Simulation summary

crystal, symmetry, system, functional, remark, result, measured
CaBiO3, "R3, #146", -, HSE06 + SOC, -, "undoped conductivity over relaxation time (a, 900 K) 0.00062 ×10¹⁸ per Ω m s; undoped conductivity over relaxation time (c, 900 K) 0.00077 ×10¹⁸ per Ω m s", -
ScCoRu, Imma, -, r²SCAN + SOC, -, "orbital moments (spins along a, Co) 0.066 μB; orbital moments (spins along b, Co) 0.072 μB", -
Sn4STe3, "R-3m, #166", -, DFT-LDA, -, lowest optical phonon at the zone centre (negative if imaginary) -45.97 cm⁻¹, -
In2O3, C2/m, -, r2SCAN meta-GGA, -, static permittivity 15.5, -
K3VBr6, "R-3c, #167", at 300 K, r²SCAN+U+rVV10, -, lattice thermal conductivity (a) 0.58 W/(m K); lattice thermal conductivity (b) 0.58 W/(m K); lattice thermal conductivity (c) 0.45 W/(m K), -
orthorhombic magnesium germanium nitride, -, "Al-on-Ge substitution (Al_Ge), in the growth that favours it most", r²SCAN with HSE06 band edges, further charges may be stable, formation energy with Fermi level at valence band top (charge 0) 1.74 eV; formation energy with Fermi level at valence band top (charge -1) 2.67 eV, -
TaIr, "Pnma, #62", -, PET-OMat-S (machine-learned potential), -, lowest optical phonon at the zone centre (negative if imaginary) 86.16 cm⁻¹, -
Ti5Ge4, Pnma, -, r2SCAN meta-GGA, -, rms displacement along one axis at 0 K (Ti) 0.042 Å; rms displacement along one axis at 0 K (Ge) 0.038 Å, -
NbTcBe4, P63mc, -, r2SCAN meta-GGA, -, net moment 0.00 μB/atom, -
C16H6S6, "C2/c, #15", -, HSE06+D3(BJ), -, theoretical band gap 2.18 eV, -
hafnium titanate (HfTiO4), "I4_1md, #109", -, r2SCAN meta-GGA, -, electronic permittivity 5.57; refractive index 2.36; birefringence 0.157; reflectance below the gap 0.164; electronic polarisability 9.93 Å³ per formula unit; highest polar longitudinal frequency 759 cm-1, "HfTiO4 (orthorhombic, Pbcn): refractive index = 2.2 (film, at 550 nm, annealed, XPS Hf:Ti 0.38:0.62)"
AlTi4N5, "I4/mmm, #139", spin-orbit: if heavy, r²SCAN with the coupling to phonons, -, "Sommerfeld coefficient γ in r2SCAN, with any correction for spin-orbit coupling 17.81 mJ/(mol K²)", -